First-principles data

Within r²SCAN, SrMg2Sn (No. 129) is found to have an average partial charge on strontium by Bader partitioning of 1.31 e, an average partial charge on magnesium by Bader partitioning of 0.76 e and an average partial charge on tin by Bader partitioning of -2.84 e.